HISS gives Co4PdAl5 [P4/mmm] a computed E_g of 0.00 eV.
r2SCAN gives Ta3Al2Si4 [C2] a computed E_g of 0.00 eV.
r²SCAN+U predicts that Sr2Ni(PO4)2 [P21/c] has an avg. Bader vol. (Sr) of 17.1 Å^3, an avg. Bader vol. (Ni) of 9.4 Å^3, an avg. Bader vol. (P) of 2.8 Å^3 and an avg. Bader vol. (O) of 15.5 Å^3.
r²SCAN, against HSE06's band edges gives an interstitial N atom (N_{i}) in clinoenstatite (magnesium metasilicate) a donor ionization energy of 4.95 eV, an acceptor ionization energy of 3.52 eV and a trap depth of the deepest defect level, relative to the nearest band edge of 3.21 eV.
rev-vdW-DF2 predicts that Ti2CGe MAX phase [P63/mmc] has a DOS within ~0.2 eV of E_F of 0.413 states/eV per atom.
r²SCAN + spin-orbit coupling gives electrons in the conduction band of Cs2LiAl3F12 [R-3m] a thermopower at 900 K for a doping level of 1e+18 cm⁻³ of -548 μV K⁻¹, a thermopower at 900 K for a doping level of 1e+19 cm⁻³ of -352 μV K⁻¹ and a thermopower at 900 K for a doping level of 1e+20 cm⁻³ of -167 μV K⁻¹.
r2SCAN predicts that ScNb2 [I4/mmm] has a g(E_F) of 1.03 per eV per atom.
r2SCAN gives Ti4Ga5Al [P4/m] a mean imaginary part of the interband dielectric function from 800 to 2500 nm of 32.
r²SCAN+rVV10 predicts that Ta2CSe2 [R-3m] has an unscreened Drude plasma frequency ħω_p of 3.29 eV, a minimum unscreened plasma energy over polarizations of 1.11 eV, a position of the lowest plasmon resonance of 21.93 eV, a solar absorptance of an opaque sample of 52 %, a daylight transmittance of a 10 nm film of 48 % and a spectral width of the hyperbolic regime of 0.23 eV.
HSE06 gives the Sn-P pair (Sn_{Ge}–P_{Si}) in zinc blende SiGe [F-43m] (modeled as an ordered alloy) (remark: P_Si–Sn_Ge(+1) can rearrange into a lower defect; shallow levels aren't counted) a q (only stable state) of 1 e.
r2SCAN predicts that pyrochlore Cu2Hg2SF6 has an unscreened Drude plasma frequency ħω_p of 1.20 eV, a position of the lowest plasmon resonance of 1.05 eV, an extent of the optically clear region above the plasmon energy of 2.84 eV, a solar absorptance of an opaque sample of 82 %, a daylight transmittance of a 10 nm film of 93 % and a mean imaginary part of the interband dielectric function from 800 to 2500 nm of 0.96.
r2SCAN gives BaSr2CaAg [P4/mmm] a μ_0M of 0.002 T and a spin polarization ratio at the Fermi level of -4 %.